Computed values

We ran r2SCAN on Na2MgHfS4 [P2/m] and found that its energy above the ground-state hull is 10 meV per atom, its cohesive energy is 4.46 eV atom⁻¹, its calculated density is 3.93 g/cm^3 and its formation energy per atom including spin-orbit coupling is -1.699 eV atom⁻¹.

When Na₆Ca₃U₂O₁₂ [C2] is calculated with r2SCAN, the energy above the ground-state hull is 37 meV per atom, the cohesive energy is 5.29 eV atom⁻¹, the calculated density is 4.72 g/cm^3 and the formation energy per atom including spin-orbit coupling is -2.799 eV atom⁻¹.

When K₅SnBi₃ [P2₁/c] is calculated with r²SCAN+rVV10, the energy above the ground-state hull is 7 meV per atom, the cohesive energy is 2.23 eV atom⁻¹, the calculated density is 4.37 g/cm^3 and the formation energy per atom including spin-orbit coupling is -0.488 eV atom⁻¹.

When Ag₂PdPt₃S₈ [P2/m] is calculated with r2SCAN, the energy above the ground-state hull is 19 meV per atom, the cohesive energy is 3.97 eV atom⁻¹, the calculated density is 7.11 g/cm^3 and the formation energy per atom including spin-orbit coupling is -0.362 eV atom⁻¹.

We ran r2SCAN on Ca₆Si₂O [Fm-3m] and found that its energy above the ground-state hull is 89 meV per atom, its cohesive energy is 3.74 eV atom⁻¹ and its calculated density is 2.39 g/cm^3.

When SrZnAsO [P-3m1] is calculated with r2SCAN, the energy above the ground-state hull is 23 meV per atom, the cohesive energy is 3.84 eV atom⁻¹ and the calculated density is 5.16 g/cm^3.

We ran r2SCAN on Li₄ZnH₆ [Cc] and found that its energy above the ground-state hull is 29 meV per atom, its cohesive energy is 2.30 eV atom⁻¹ and its calculated density is 1.49 g/cm^3.

When RbCaInF6 [Imma] is calculated with r2SCAN, the energy above the ground-state hull is 72 meV per atom, the cohesive energy is 4.47 eV atom⁻¹ and the calculated density is 3.29 g/cm^3.

When C16H18Cu4I4N6 [P-1] is calculated with r²SCAN+rVV10, the energy above the ground-state hull is 229 meV per atom, the cohesive energy is 4.56 eV atom⁻¹, the calculated density is 2.97 g/cm^3 and the formation energy per atom including spin-orbit coupling is -0.043 eV atom⁻¹.

We ran r²SCAN+rVV10 on ammonium squarate [C2/m] and found that its energy above the ground-state hull is 181 meV per atom, its cohesive energy is 4.50 eV atom⁻¹ and its calculated density is 1.52 g/cm^3.

When C₂H₈FN₄O₄P [Cc] is calculated with r²SCAN+rVV10, the energy above the ground-state hull is 28 meV per atom, the cohesive energy is 4.44 eV atom⁻¹ and the calculated density is 1.87 g/cm^3.

We ran r2SCAN on Na₄Sr₃P₄ [Immm] and found that its energy above the ground-state hull is 67 meV per atom, its cohesive energy is 2.95 eV atom⁻¹ and its calculated density is 3.01 g/cm^3.

When PaPu₂O₈ [P1] is calculated with r2SCAN, the energy above the ground-state hull is 110 meV per atom, the cohesive energy is 6.31 eV atom⁻¹, the calculated density is 7.94 g/cm^3 and the formation energy per atom including spin-orbit coupling is -3.138 eV atom⁻¹.

When Zn2MnTe3 [Cc] is calculated with r²SCAN+rVV10, the energy above the ground-state hull is 17 meV per atom, the cohesive energy is 2.92 eV atom⁻¹, the calculated density is 5.42 g/cm^3 and the formation energy per atom including spin-orbit coupling is -0.519 eV atom⁻¹.

When Fr₂Mg₂Po₃ [C2/m] is calculated with r²SCAN+rVV10, the energy above the ground-state hull is 45 meV per atom, the calculated density is 6.09 g/cm^3 and the formation energy per atom including spin-orbit coupling is -0.876 eV atom⁻¹.

We ran r²SCAN+rVV10 on CsPbGaTe₃ [Cmcm] and found that its energy above the ground-state hull is 38 meV per atom, its cohesive energy is 3.13 eV atom⁻¹, its calculated density is 5.78 g/cm^3 and its formation energy per atom including spin-orbit coupling is -0.685 eV atom⁻¹.

In experiments on Li2O2 (hexagonal, P63/mmc), the density is 2.31 g/cm³ (298 K). We ran r2SCAN on lithium peroxide [Pnma] and found that its energy above the ground-state hull is 15 meV per atom, its cohesive energy is 3.72 eV atom⁻¹ and its calculated density is 2.37 g/cm^3.

We ran r2SCAN on Cu6TaNbSe8 [F-43m] and found that its energy above the ground-state hull is 0.0 meV per atom, its cohesive energy is 4.23 eV atom⁻¹, its calculated density is 5.88 g/cm^3 and its formation energy per atom including spin-orbit coupling is -0.603 eV atom⁻¹.

We ran r²SCAN+rVV10 on K₂CuAuCl₆ [I4/mmm] and found that its energy above the ground-state hull is 20 meV per atom, its cohesive energy is 3.08 eV atom⁻¹, its calculated density is 3.67 g/cm^3 and its formation energy per atom including spin-orbit coupling is -1.314 eV atom⁻¹.

When TlAg₂AsS₄ [I222] is calculated with r2SCAN, the energy above the ground-state hull is 0.0 meV per atom, the cohesive energy is 3.05 eV atom⁻¹, the calculated density is 5.42 g/cm^3 and the formation energy per atom including spin-orbit coupling is -0.211 eV atom⁻¹.

When K₂U₃Te₄O₁₈ [P-1] is calculated with r2SCAN, the energy above the ground-state hull is 0.0 meV per atom, the cohesive energy is 5.15 eV atom⁻¹, the calculated density is 6.10 g/cm^3 and the formation energy per atom including spin-orbit coupling is -2.252 eV atom⁻¹.

When MnGa₂Br₆Cl₂ [C2/m] is calculated with r²SCAN+U+rVV10, the energy above the ground-state hull is 0.0 meV per atom and the calculated density is 3.77 g/cm^3.

When Na(H₂S)(SeH) [C2/m] is calculated with r²SCAN+rVV10, the energy above the ground-state hull is 54 meV per atom, the cohesive energy is 2.71 eV atom⁻¹ and the calculated density is 1.65 g/cm^3.

We ran r²SCAN+rVV10 on C₁₆H₂₀ClNO₂ [P-1] and found that its energy above the ground-state hull is 171 meV per atom, its cohesive energy is 4.74 eV atom⁻¹ and its calculated density is 1.43 g/cm^3.

When Al2SiO5 (P-1) is measured, the density is 3.6 g/cm³ (kyanite). We ran r2SCAN on kyanite (Al₂SiO₅) and found that its energy above the ground-state hull is 0.0 meV per atom, its cohesive energy is 6.46 eV atom⁻¹ and its calculated density is 3.67 g/cm^3.

When BaCaZrSnO6 [F-43m] is calculated with r2SCAN, the energy above the ground-state hull is 93 meV per atom, the cohesive energy is 5.97 eV atom⁻¹, the calculated density is 5.75 g/cm^3 and the formation energy per atom including spin-orbit coupling is -2.959 eV atom⁻¹.

When Np(SO₄)₂ [C2/m] is calculated with r²SCAN+U, the energy above the ground-state hull is 0.0 meV per atom and the calculated density is 5.49 g/cm^3.

We ran r2SCAN on InAlWO₆ [P-31c] and found that its energy above the ground-state hull is 12 meV per atom, its cohesive energy is 5.89 eV atom⁻¹, its calculated density is 7.09 g/cm^3 and its formation energy per atom including spin-orbit coupling is -2.442 eV atom⁻¹.

We ran r²SCAN+rVV10 on NaGaSn2Br6 [R3] and found that its energy above the ground-state hull is 93 meV per atom, its cohesive energy is 2.91 eV atom⁻¹, its calculated density is 3.99 g/cm^3 and its formation energy per atom including spin-orbit coupling is -0.903 eV atom⁻¹.

When K2Mn2(SO4)3 (P213) is measured, the density is 3.02 g/cm³ (manganolangbeinite). When K2Mn2(SO4)3 [P213] is calculated with r²SCAN+U, the energy above the ground-state hull is 0.0 meV per atom and the calculated density is 3.03 g/cm^3.

We ran r²SCAN+rVV10 on Er2SiBr2 [P-3m1] (remark: 4f levels left out) and found that its energy above the ground-state hull is 0.0 meV per atom and its calculated density is 6.27 g/cm^3.

Experimentally, K2MnF5 (phase not stated) has a density of 2.985 g/cm³ (298 K). We ran r²SCAN+U on K2MnF5 [C2/c] and found that its energy above the ground-state hull is 0.0 meV per atom and its calculated density is 2.92 g/cm^3.